First-principles data

Ba2AlSe4 (P2_1/m, No. 11) was studied in r2SCAN+rVV10, where its barium 5p occupation number per atom equals 6.0, its DOS-weighted average of E − E_F over occupied Ba 5p states equals -12.59 eV, its aluminum 3p occupation number per atom equals 1.8, its selenium 4p occupation number per atom equals 5.0 and its DOS-weighted average of E − E_F over occupied Se 4p states equals -2.07 eV.
Hf5Fe4Pt (P4/mmm, No. 123) was studied in DFT (r2SCAN), where its hafnium 5d occupation number per atom equals 3.1, its DOS-weighted average of E − E_F over occupied Hf 5d states equals -2.52 eV, its iron 3d occupation number per atom equals 6.9, its DOS-weighted average of E − E_F over occupied Fe 3d states equals -1.70 eV, its platinum 5d occupation number per atom equals 8.9 and its DOS-weighted average of E − E_F over occupied Pt 5d states equals -4.46 eV.
Within DFT (r2SCAN), RuAgZn2 (P4/mmm, No. 123) is found to have a ruthenium 4d occupation number per atom of 8.0, a DOS-weighted average of E − E_F over occupied Ru 4d states of -1.65 eV, a silver 4d occupation number per atom of 9.8, a DOS-weighted average of E − E_F over occupied Ag 4d states of -5.40 eV, a zinc 3d occupation number per atom of 10 and a DOS-weighted average of E − E_F over occupied Zn 3d states of -7.22 eV.
Within DFT (r2SCAN), Y4Ir2Ga (R-3m, No. 166) is found to have a gallium 4p occupation number per atom of 2.4 and a DOS-weighted average of E − E_F over occupied Ga 4p states of -2.10 eV.
Zr8C5 (R-3m) was studied in DFT (r2SCAN), where its zirconium 4d occupation number per atom equals 2.8, its DOS-weighted average of E − E_F over occupied Zr 4d states equals -2.25 eV, its carbon 2p occupation number per atom equals 3.3 and its DOS-weighted average of E − E_F over occupied C 2p states equals -2.94 eV.
Within DFT (r2SCAN), Y4Cu2ZnAl (R-3m) is found to have an aluminum 3p occupation number per atom of 2.6 and a DOS-weighted average of E − E_F over occupied Al 3p states of -1.82 eV.
Within DFT (r2SCAN), AgSnVO5 (C2/c, No. 15) is found to have a silver 4d occupation number per atom of 9.9, an occupied Ag 4d band center relative to the valence band maximum of -1.27 eV, a tin 5s occupation number per atom of 0.6, an occupied Sn 5s band center relative to the valence band maximum of -7.47 eV, a tin 5p occupation number per atom of 0.8 and an occupied Sn 5p band center relative to the valence band maximum of -5.03 eV.
Ta2VPt (P4_2/mmc, No. 131) was studied in DFT (r2SCAN), where its tantalum 5d occupation number per atom equals 4.1, its DOS-weighted average of E − E_F over occupied Ta 5d states equals -2.65 eV, its vanadium 3d occupation number per atom equals 3.8, its DOS-weighted average of E − E_F over occupied V 3d states equals -1.52 eV, its platinum 5d occupation number per atom equals 8.7 and its DOS-weighted average of E − E_F over occupied Pt 5d states equals -4.57 eV.
Within r2SCAN+U, NiCr3(PO4)6 (P1, No. 1) is found to have a nickel 3d occupation number per atom of 8.0, a DOS-weighted average of E − E_F over occupied Ni 3d states of -3.53 eV, a chromium 3d occupation number per atom of 3.9, a DOS-weighted average of E − E_F over occupied Cr 3d states of -3.75 eV, a phosphorus 3p occupation number per atom of 1.0 and a DOS-weighted average of E − E_F over occupied P 3p states of -5.39 eV.
K2USn2S6 (C2/m, No. 12) was studied in r2SCAN+rVV10, where its potassium 3p occupation number per atom equals 6.0, its occupied K 3p band center relative to the valence band maximum equals -13.74 eV, its uranium 6d occupation number per atom equals 2.9, its uranium 5f occupation number per atom equals 2.7, its occupied U 5f band center relative to the valence band maximum equals -1.46 eV and its tin 5s occupation number per atom equals 1.8.
Within r2SCAN+rVV10, GdSbBr6 (C2, No. 5) is found to have a bromine 4p occupation number per atom of 5.3 and an occupied Br 4p band center relative to the valence band maximum of -1.97 eV.
SrCa2Zn2In2 (R-3m, No. 166) was studied in DFT (r2SCAN), where its zinc 3d occupation number per atom equals 10, its DOS-weighted average of E − E_F over occupied Zn 3d states equals -7.29 eV, its indium 5s occupation number per atom equals 1.6, its DOS-weighted average of E − E_F over occupied In 5s states equals -5.52 eV, its indium 5p occupation number per atom equals 3.8 and its DOS-weighted average of E − E_F over occupied In 5p states equals -1.51 eV.
SrMgSn3 (I-4m2) was studied in DFT (r2SCAN), where its tin 5s occupation number per atom equals 1.6, its DOS-weighted average of E − E_F over occupied Sn 5s states equals -7.36 eV, its tin 5p occupation number per atom equals 3.2 and its DOS-weighted average of E − E_F over occupied Sn 5p states equals -2.89 eV.
MnCoZnGa (I-42m, No. 121) was studied in DFT (r2SCAN), where its gallium 4s occupation number per atom equals 1.3, its DOS-weighted average of E − E_F over occupied Ga 4s states equals -7.67 eV, its gallium 4p occupation number per atom equals 3.0 and its DOS-weighted average of E − E_F over occupied Ga 4p states equals -3.97 eV.
Pr4Mg7Ge6 (C2/m, No. 12) was studied in DFT (r2SCAN), where its praseodymium 5d occupation number per atom equals 2.4, its DOS-weighted average of E − E_F over occupied Pr 5d states equals -2.25 eV, its germanium 4s occupation number per atom equals 1.5, its DOS-weighted average of E − E_F over occupied Ge 4s states equals -8.71 eV, its germanium 4p occupation number per atom equals 3.8 and its DOS-weighted average of E − E_F over occupied Ge 4p states equals -2.40 eV.
Within DFT (r2SCAN), La3AgGa (Cmcm, No. 63) is found to have a lanthanum 5d occupation number per atom of 2.2, a DOS-weighted average of E − E_F over occupied La 5d states of -1.42 eV, a lanthanum 4f occupation number per atom of 0.1, a DOS-weighted average of E − E_F over occupied La 4f states of -1.00 eV, a silver 4d occupation number per atom of 9.7 and a DOS-weighted average of E − E_F over occupied Ag 4d states of -5.03 eV.